LiLa2Fe2Po2O12 (P3) / r²SCAN+U / cell volume 262.2 Å³ / number of atoms in the cell 19
Mn4CoAl5 (P4/mmm) / r2SCAN meta-GGA / cell volume (10 atoms) 133.5 Å³